Computed values

* Ca$_{2}$Fe$_{2}$O$_{7}$ (No. 74), at 300 K: r2SCAN+U lattice thermal conductivity (a) 3.6 W/(m K), lattice thermal conductivity (b) 3.3 W/(m K), lattice thermal conductivity (c) 2.4 W/(m K)
* CdSiN$_{2}$ (No. 122), at 600 K: r2SCAN lattice thermal conductivity 11 W/(m K), isotopically pure lattice thermal conductivity 11 W/(m K), lattice thermal conductivity in 100 nm grains 5.5 W/(m K), lattice thermal diffusivity 3.5 mm²/s, isochoric heat capacity 3.09 MJ/(m³ K), heat capacity weighted anharmonic linewidth percent of frequency 1.8
* Sr$_{2}$InRh$_{3}$O$_{8}$ (No. 160), at 600 K: r2SCAN lattice thermal conductivity (a) 2.0 W/(m K), lattice thermal conductivity (b) 2.0 W/(m K), lattice thermal conductivity (c) 0.83 W/(m K)
* ordered CdTe$_{0.5}$S$_{0.5}$ (No. 115), at 300 K: r2SCAN+rVV10 lattice thermal conductivity 3.8 W/(m K), isotopically pure lattice thermal conductivity 3.8 W/(m K), lattice thermal conductivity in 100 nm grains 2.1 W/(m K), lattice thermal diffusivity 2.8 mm²/s, isochoric heat capacity 1.34 MJ/(m³ K), heat capacity weighted anharmonic linewidth percent of frequency 2.2
* Fe$_{3}$(BO$_{3}$)$_{2}$ (No. 58), at 600 K: r2SCAN+U lattice thermal conductivity (a) 2.9 W/(m K), lattice thermal conductivity (b) 2.6 W/(m K), lattice thermal conductivity (c) 2.3 W/(m K)
* SrRuOsO$_{6}$ (No. 149), at 600 K: r2SCAN lattice thermal conductivity 2.7 W/(m K), isotopically pure lattice thermal conductivity 2.7 W/(m K), lattice thermal conductivity in 100 nm grains 2.2 W/(m K), lattice thermal diffusivity 0.96 mm²/s, isochoric heat capacity 2.77 MJ/(m³ K), heat capacity weighted anharmonic linewidth percent of frequency 3.1
* AcBrClF (No. 160), at 600 K: r2SCAN+rVV10 lattice thermal conductivity 1.2 W/(m K), isotopically pure lattice thermal conductivity 1.2 W/(m K), lattice thermal conductivity in 100 nm grains 0.97 W/(m K), lattice thermal diffusivity 0.77 mm²/s, isochoric heat capacity 1.51 MJ/(m³ K), heat capacity weighted anharmonic linewidth percent of frequency 6.0
* GaAlAsP (R3m), at 600 K: r2SCAN lattice thermal conductivity 22 W/(m K), isotopically pure lattice thermal conductivity 22 W/(m K), lattice thermal conductivity in 100 nm grains 10 W/(m K), lattice thermal diffusivity 12 mm²/s, isochoric heat capacity 1.85 MJ/(m³ K), heat capacity weighted anharmonic linewidth percent of frequency 1.2
* inverse spinel CuGa2O4 (Imma), at 300 K: r2SCAN lattice thermal conductivity 23 W/(m K), isotopically pure lattice thermal conductivity 23 W/(m K), lattice thermal conductivity in 100 nm grains 10 W/(m K), lattice thermal diffusivity 7.5 mm²/s, isochoric heat capacity 3.08 MJ/(m³ K), heat capacity weighted anharmonic linewidth percent of frequency 1.3
* SrIrCl$_{6}$ (No. 15), at 300 K: r2SCAN+rVV10 lattice thermal conductivity 0.73 W/(m K), isotopically pure lattice thermal conductivity 0.74 W/(m K), lattice thermal conductivity in 100 nm grains 0.62 W/(m K), lattice thermal diffusivity 0.46 mm²/s, isochoric heat capacity 1.59 MJ/(m³ K), heat capacity weighted anharmonic linewidth percent of frequency 5.1
* Na$_{2}$CuF$_{4}$ (No. 14), at 300 K: r2SCAN lattice thermal conductivity (a) 2.5 W/(m K), lattice thermal conductivity (b) 2.1 W/(m K), lattice thermal conductivity (c) 2.1 W/(m K)
* AgCuGa2O4 (P-6m2), at 300 K: r2SCAN lattice thermal conductivity (a) 20 W/(m K), lattice thermal conductivity (b) 20 W/(m K), lattice thermal conductivity (c) 28 W/(m K)